First-principles data

| Formula | Space group | Functional | Magnetic moment [μB per formula unit] |
|---|---|---|---|
| Heusler LiPd$_2$Ge | Fm$\bar{3}$m | DFT (r2SCAN) | 0.00 |